Simulation summary

compound	symmetry	theory	remark	enthalpy of mixing ΔH_mix from the Pm end members Rb3NaAu2Sb2 and Rb3NaAu2Bi2 [meV per atom]
Au2BiNaRb3Sb	Pm, No. 6	TM	doubtful: it includes the strain energy of another functional's geometry	2.449